## triclinic Cl4H2K6O12PdPtS4 (P1)
r²SCAN results
volume: 18.4 Å³ per atom

## trigonal Lu2O2S (P-3m1), at 600 K
r²SCAN results
frequency below which heat is carried in 100 nm grains (50%): 84 cm-1
frequency below which heat is carried in 100 nm grains (90%): 187 cm-1

## monoclinic BaMg2O7Si2 (C2/c), at 600 K
r²SCAN results
median free path (heat carriers): 6.2 nm
median speed (heat carriers): 2.9 km/s
median lifetime (heat carriers): 2.1 ps

## tetragonal V-Pd-In compound VPd6In (P4/mmm)
r²SCAN results
largest spin moment within a sphere: 1.59 μB

## monoclinic potassium chromium sulfide (K3CrS3) (C2/m)
r²SCAN+rVV10 shifted to the HSE06 gap results
refractive index at 589 nm (at 45° from a): 1.74
refractive index at 589 nm (at 33° from c): 1.85
refractive index at 589 nm (along b): 1.92

## Bi5Ti2Ta15Nb2O54 (P1), (010) surface
r²SCAN results
remark: perhaps lowered by a distortion
surface energy: 0.94 J/m²

## Sr2Cr2O5N (P4/mmm)
r²SCAN+U results
net magnetic moment: 0.00 μB per atom

## IrBO3 (R-3c)
HSE06 results
theoretical smallest direct gap: 3.569 eV
median energy of the optical transitions: 9.883 eV

## AgIn5Se4S4 (P-42m), at 300 K
r²SCAN+rVV10 results
lattice thermal conductivity within one 100 nm grain (a): 1.6 W/(m K)
lattice thermal conductivity within one 100 nm grain (b): 1.6 W/(m K)
lattice thermal conductivity within one 100 nm grain (c): 0.52 W/(m K)

## tetragonal Mn-Fe-Ni compound MnFeNi6 (P4/mmm)
PBEsol results
electron phonon coupling lambda (carriers by spin, minority): 0.22
transport electron phonon coupling (carriers by spin, minority): 0.24

## Yb4Os6O19 (I23)
r²SCAN results
sizes of spin moments (with spin-orbit coupling, Yb): 0.57 μB
sizes of spin moments (with spin-orbit coupling, Os): 0.51 μB

## Ti4CoAg (P4/mmm)
HSE06 results
remark: doubtful: the run may have ended in a false, metastable or unconverged electronic or spin state
lowest optical phonon at the zone centre (negative if imaginary): 16.61 cm⁻¹

## rhombohedral strontium tantalum nitride (SrTaN2) (R-3m)
r²SCAN results
width of the hyperbolic range of photon energy: 0.13 eV
chroma C*: 15
lightness L*: 55
redness a*: 14
yellowness b*: -6
least plasma energy over polarisations: 4.17 eV

## Pt2Br3F5 (P2/c)
r²SCAN+rVV10 results
formation energy: -1.06 eV per atom

## cubic Mn-Ni-Ir-Al compound MnNiIrAl (F-43m)
r²SCAN results
states at the Fermi level per eV per atom of its element (Mn 3d): 0.12
states at the Fermi level per eV per atom of its element (Ni 3d): 0.24
states at the Fermi level per eV per atom of its element (Ir 5d): 0.27
states at the Fermi level per eV per atom of its element (Al 3p): 0.15

## amorphous Si-Mg-O-N (cation ratio Si:Mg = 90:10, N/(N+O) = 0.25)
r²SCAN+rVV10 results
remark: a learned potential made the glass
density: 2.49 g/cm³

## triclinic C17H12N2O (P-1)
r²SCAN+rVV10 results
field gradient Vzz (O): 16.4 ×10²¹ V/m²
field gradient's asymmetry (O): 0.53
quadrupole coupling size (O): 10.1 MHz
highest NQR line (O): 2.90 MHz

## monoclinic platinum gallium germanide (Pt8Ga3Ge) (Pm)
r²SCAN results
states at the Fermi level: 0.32 per eV per atom

## orthorhombic titanium sulfide (TiS3) (Cmcm)
r²SCAN+rVV10 results
nearest neighbours (S–S): 2.04 Å
nearest neighbours (Ti–S): 2.46 Å

## tetragonal strontium rhodium antimonide (SrRh2Sb2) (I4/mmm)
r²SCAN results
interband ε2 (3 eV): 8.5
interband ε2 (5 eV): 6.3

## Sr2Rh2GeSi (P4mm), -1% biaxial strain in the (001) plane
LDA results
remark: doubtful: it relaxed to a cell whose proportions differ from the given one's by over 8%
energy relative to the unstrained cell: 1.412 meV/atom
mean in-plane stress, positive in tension: -1.298 GPa

## triclinic O7Rb2Te3 (001) surface (P-1)
r²SCAN results
surface energy: 0.18 J/m²

## trigonal S4Se2V3 (P3m1), on the lattice of Sn3S4Se2
rVV10 results
density of states within about 0.2 eV of the Fermi level: 1.316 states/eV per atom
spin polarisation near the Fermi level: 88.74 %
largest spin moment on one atom: 1.407 μB

## alpha-O3W (P4/nmm), +6.75% shear strain between [100] and [001]
PBEsol results
energy relative to the unstrained cell: 12.04 meV/atom
shear stress: 4.083 GPa

## trigonal cesium sodium chromium chloride (Cs2NaCrCl6) (P-3m1)
r²SCAN+U+rVV10 results
net magnetic moment: 0.00 μB per atom

## orthorhombic silver vanadium selenide (Ag3VSe4) (Pmn21)
r²SCAN+rVV10 results
mean electron effective mass: 2.30 electron masses

## PdSnTe (P213)
HSE06 results
theoretical band gap: 0.00 eV

## ZrS2 monolayer in contact with Co(10-10)
r²SCAN+rVV10 results
unrelaxed work of separation: 1.69 J/m²
spacing: 1.62 Å
work function of the contact: 4.80 eV
change of vacuum level on adding the sheet: 0.349 eV

## orthorhombic lithium strontium niobium oxide (Li6Sr3Nb2O11) (Pmma), at 300 K
r²SCAN results
median free path (heat carriers): 17 nm
median speed (heat carriers): 3.2 km/s
median lifetime (heat carriers): 4.9 ps

## TiVGeC (P-6m2)
r²SCAN results
bulk modulus: 176 GPa

## triclinic Rb2Co[B6O7(OH)6]2·4H2O (P-1)
r²SCAN+U results
energy above hull: 0.0 meV/atom
density: 2.34 g/cm³

## CaInVF6 (P312)
HSEsol results
lowest optical phonon at the zone centre (negative if imaginary): 51.58 cm⁻¹